Computed values

Within r²SCAN+rVV10 with HSE06 band edges, cubic MgAl2O4(110) deposited on tetragonal InGaAs2(112) [zincblende (110)] is found to have a valence band offset ΔEv (positive if lower in the substrate) of -3.87 eV and a conduction band offset ΔEc (positive if lower in the substrate) of 2.84 eV.
Fm-3m CaS(100) on Fm-3m Na2O(110), fit 2 was studied in r²SCAN+rVV10 with HSE06 band edges, where its valence band offset ΔEv (positive if lower in the substrate) equals 0.557 eV and its conduction band offset ΔEc (positive if lower in the substrate) equals 0.360 eV.
Within r²SCAN+rVV10 with HSE06 band edges, rhombohedral CdCN2(01-12) deposited on orthorhombic YAlO3(001) is found to have a valence band offset ΔEv (positive if lower in the substrate) of 1.51 eV and a conduction band offset ΔEc (positive if lower in the substrate) of -2.25 eV.
I-42d CuAlSe2(103) on I-42d AgAlS2(103), fit 2 was studied in r²SCAN+rVV10 with HSE06 band edges (remark: not checked against measurements), where its valence band offset ΔEv (positive if lower in the substrate) equals 1.04 eV and its conduction band offset ΔEc (positive if lower in the substrate) equals 0.16 eV.
Within r²SCAN+rVV10 with HSE06 band edges, orthorhombic Sr2Nb2O7(010) deposited on orthorhombic YScO3(001) is found to have a valence band offset ΔEv (positive if lower in the substrate) of -1.90 eV and a conduction band offset ΔEc (positive if lower in the substrate) of -4.15 eV.
I-42d CdSiAs2(110) on F-43m GaAs(110) was studied in r²SCAN+rVV10 with HSE06 band edges, where its valence band offset ΔEv (positive if lower in the substrate) equals -0.206 eV and its conduction band offset ΔEc (positive if lower in the substrate) equals -0.0584 eV.
P42/mnm TiO2(110) on I-42d CdSiAs2(101) was studied in r²SCAN+rVV10 with HSE06 band edges, where its valence band offset ΔEv (positive if lower in the substrate) equals -2.69 eV and its conduction band offset ΔEc (positive if lower in the substrate) equals -0.77 eV.
Within r²SCAN+rVV10 with HSE06 band edges, Ibam Ba2ZnSb2(010) on P-3m1 Hf2N2S(01-11), fit 2 is found to have a valence band offset ΔEv (positive if lower in the substrate) of 1.57 eV and a conduction band offset ΔEc (positive if lower in the substrate) of 0.433 eV.
monoclinic LaTaO4(100) deposited on cubic GaP(110) was studied in r²SCAN+rVV10 with HSE06 band edges, where its valence band offset ΔEv (positive if lower in the substrate) equals -3.03 eV and its conduction band offset ΔEc (positive if lower in the substrate) equals -0.246 eV.
Pnnm RuP2(010) on F-43m AlP(111)A was studied in r²SCAN+rVV10 with HSE06 band edges, where its valence band offset ΔEv (positive if lower in the substrate) equals 0.16 eV and its conduction band offset ΔEc (positive if lower in the substrate) equals -1.06 eV.
Within r²SCAN+rVV10 with HSE06 band edges, F-43m BeS(110) on Fm-3m KBr(110), fit 3 is found to have a valence band offset ΔEv (positive if lower in the substrate) of 1.27 eV and a conduction band offset ΔEc (positive if lower in the substrate) of -0.168 eV.
F-43m HoAuSn(100) on P42/mnm SnO2(110), fit 3 was studied in r²SCAN+rVV10 with HSE06 band edges (remark: 4f levels left out), where its valence band offset ΔEv (positive if lower in the substrate) equals 3.46 eV and its conduction band offset ΔEc (positive if lower in the substrate) equals 0.647 eV.
hexagonal CuScO2(10-10) deposited on orthorhombic InGaN2(010) [wurtzite (10-10)] was studied in r²SCAN+rVV10 with HSE06 band edges, where its valence band offset ΔEv (positive if lower in the substrate) equals 0.184 eV and its conduction band offset ΔEc (positive if lower in the substrate) equals 2.24 eV.
Within r²SCAN+rVV10 with HSE06 band edges, tetragonal PdS(101) deposited on cubic HfPdSn(110) is found to have a valence band offset ΔEv (positive if lower in the substrate) of -0.72 eV and a conduction band offset ΔEc (positive if lower in the substrate) of -0.42 eV.
orthorhombic Sc2S3(001) deposited on cubic GaP(110) was studied in r²SCAN+rVV10 with HSE06 band edges, where its valence band offset ΔEv (positive if lower in the substrate) equals -1.19 eV and its conduction band offset ΔEc (positive if lower in the substrate) equals -1.47 eV.
Fm-3m ZrO2(111) on P42/ncm AuI(001) was studied in r²SCAN+rVV10 with HSE06 band edges, where its valence band offset ΔEv (positive if lower in the substrate) equals -2.79 eV and its conduction band offset ΔEc (positive if lower in the substrate) equals 0.106 eV.